Simulation summary

- Hf$_{4}$PtZn [Cmmm, No. 65]: r2SCAN volume 19.4 Å³ per atom